Simulation summary

When Ba5Te4I4Cl2 (P4/n) is calculated with r2SCAN+rVV10, the conventional cell volume (30 atoms) is 1133 Å³ and the volume per atom is 37.77 Å³.

When Pd6Au3Pb (P21/m) is calculated with r2SCAN meta-GGA, the unit cell volume is 330.6 Å³ and the number of atoms in the cell is 20.

We ran DFT (PBEsol) on Ge2Sn2Si3C (Amm2) and found that its volume of the conventional unit cell (Z = 2) is 340.8 Å³.

We ran DFT (PBE) on safflorite (cobalt diarsenide) (Pnnm) and found that its volume of the unit cell is 94.87 Å³ and its number of atoms in the cell is 6.

We ran DFT (PBEsol) on defect chalcopyrite zinc gallium selenide and found that its volume of the unit cell (14 atoms) is 329.3 Å³.

We ran PET-MAD-S 1.6 (machine-learned potential) on zinc-blende GaSb (F-43m) and found that its volume of the conventional unit cell is 231.3 Å³ and its number of formula units Z is 4.

We ran PET-OMAD-S (machine-learned potential) on LaIrZn (Pnma) and found that its unit cell volume (12 atoms) is 241.3 Å³.

We ran HSE06+D3 on GaNbF8 (Cmmm) (remark: doubtful: two programs disagree under rev-vdW-DF2) and found that its unit cell volume is 259.2 Å³ and its number of atoms in the cell is 20.

We ran r2SCAN meta-GGA on InGa3Al3N7 (Cm) and found that its cell volume is 321.8 Å³, its number of formula units Z is 2 and its volume per atom is 11.49 Å³.

We ran DFT (PBEsol) on LiBaN (Pnma) (remark: doubtful: two programs disagree under PBEsol) and found that its conventional cell volume is 216.2 Å³ and its number of formula units Z is 4.

We ran PET-OMat-S (machine-learned potential) on ordered In0.6Al0.4As0.6P0.4 (R3m) and found that its unit cell volume (hexagonal axes, 30 atoms) is 775.4 Å³ and its volume per atom is 25.85 Å³.

We ran AM05 on PtNiGeSi (P21/m) and found that its volume of the unit cell (Z = 2) is 112.5 Å³.

When ZnSnO2 (P4mm) is calculated with rev-vdW-DF2, the cell volume is 69.07 Å³ and the number of formula units Z is 1.

When CsPbBiF6 (P312) is calculated with r2SCAN meta-GGA, the volume of the conventional unit cell (Z = 1) is 220.0 Å³.

When Zr4IrGa (I422) is calculated with DFT-LDA, the cell volume V is 227.2 Å³, the number of atoms in the cell is 12 and the volume per atom is 18.94 Å³.

When ordered Sn0.125Ge0.125Si0.75 (R3m) is calculated with GFN1-xTB (tight binding), the unit cell volume (hexagonal axes, 24 atoms) is 557.4 Å³.

When cobalt arsenide (P4/nmm) is calculated with r2SCAN+rVV10, the unit-cell volume is 70.28 Å³ and the number of atoms in the cell is 4.

We ran DFT (PBE) on silicon nitride (R3c) and found that its unit-cell volume (hexagonal axes) is 442.3 Å³, its number of atoms in the cell is 42 and its volume per atom is 10.53 Å³.

We ran HSE06 hybrid DFT on MgCu2Al (C2/m) and found that its cell volume V (Z = 2) is 113.6 Å³ and its volume per atom is 14.20 Å³.

When L12 Pt3In (Pm-3m) is calculated with LAK, the conventional cell volume is 68.04 Å³ and the number of formula units Z is 1.

When Zr3GeO8 (Pmmm) is calculated with DFT (PBEsol), the cell volume is 125.5 Å³ and the number of atoms in the cell is 12.

We ran HSE06 hybrid DFT on Ga2AsSb (P3m1) and found that its cell volume is 103.4 Å³ and its number of formula units Z is 1.

When PdIn (P6/mmm) is calculated with MACE-MPA-0 (machine-learned potential), the unit-cell volume (Z = 3) is 127.8 Å³ and the volume per atom is 21.30 Å³.

We ran r2SCAN+rVV10 on KVH2Cl8 (P-1) and found that its unit cell volume is 287.2 Å³ and its number of formula units Z is 1.

We ran r2SCAN meta-GGA on Y6CoNiTe2 (Pm) and found that its unit-cell volume (10 atoms) is 260.3 Å³ and its volume per atom is 26.03 Å³.

We ran HSE06 hybrid DFT on Cu2AgSb (P4/mmm) and found that its unit cell volume (Z = 1) is 65.45 Å³.

When CsAcTeSe (R3m) is calculated with MACE-MPA-0 (machine-learned potential), the unit-cell volume (hexagonal axes, Z = 3) is 524.2 Å³.

We ran DFT (PBE) on V3Mn2Ga6 (Pmmn) and found that its unit cell volume (Z = 2) is 317.9 Å³ and its volume per atom is 14.45 Å³.

We ran DFT-LDA on Ta4W2Ti3 (P-3m1) and found that its volume of the conventional unit cell (9 atoms) is 146.4 Å³.

We ran PET-OMat-S (machine-learned potential) on BeCdZn2S4 (I-42m) and found that its unit cell volume (16 atoms) is 316.8 Å³.

When sulfur (P3121) is calculated with r2SCAN meta-GGA, the conventional cell volume is 82.28 Å³ and the number of atoms in the cell is 3.

When β′-lithium nickel phosphate is calculated with r2SCAN+U, the unit cell volume (28 atoms) is 267.4 Å³.